Formula & Symmetry & Method & Constant-volume specific heat (Cv, 298 K) [J g⁻¹ K⁻¹] \\
\hline
lithium antimonate & Pnna, orthorhombic & r2SCAN & 0.513 \\